Computed values

Crystal  System  measured  Functional  Remark  Result
cubic TiN(100) on top of monoclinic Ga<sub>2</sub>O<sub>3</sub>(100)  -  TiN on Ga2O3 (β): Schottky barrier for electrons 0.98 eV (3e+17 carriers per cm³, n-type, TiN by ALD at 350 C, ideality factor 1.09, I-V)  r²SCAN+rVV10 with HSE06 band edges  this method failed a lab check: a barrier's change between two metals on one substrate  Schottky barrier height for electrons -0.08 eV; Schottky barrier height for holes 4.24 eV
hexagonal ScTe(10-11) on top of cubic BAs(110)  -  -  r²SCAN+rVV10 with HSE06 band edges  this method failed a lab check: a barrier's change between two metals on one substrate  Schottky barrier height for electrons 1.42 eV; Schottky barrier height for holes 0.336 eV
Ir(001) in contact with monoclinic tungsten trioxide-structured WO<sub>3</sub>(−101)  -  -  r²SCAN+rVV10 with HSE06 band edges  -  Schottky barrier height for electrons 0.0632 eV
Re(0001) in contact with BN(110) (zinc blende type)  -  -  r²SCAN+rVV10 with HSE06 band edges  -  Schottky barrier height for electrons 3.10 eV
Ru(0001) on In2O3(01−12) (corundum structure)  -  -  r²SCAN+rVV10 with HSE06 band edges  -  Schottky barrier height for electrons -0.03 eV
Sc in place of Ni at the interface of NiSi(100) on Si(111)  1.3×10¹⁴ per cm²  -  HSE  another sort of site lies lower; an idealized interface; the same calculation in r2SCAN failed its lab check  Φ<sub>Bn</sub> 0.54 eV; p-type Schottky barrier height 0.61 eV
amorphous Sc<sub>0.7</sub>Y<sub>0.3</sub>O<sub>1.5</sub>/GaN  -  -  r²SCAN with hybrid band edges  a learned potential made the glass; this method failed a lab check: barrier for electrons  conduction-band offset ΔE<sub>c</sub> (insulator minus the semiconductor) 1.578 eV
W(100) [Im-3m] on top of trigonal HfS<sub>2</sub>(0001), coincidence cell 2  -  -  r²SCAN+rVV10 with HSE06 band edges  this method failed a lab check: a barrier's change between two metals on one substrate  Schottky barrier height for electrons 0.243 eV; Schottky barrier height for holes 1.60 eV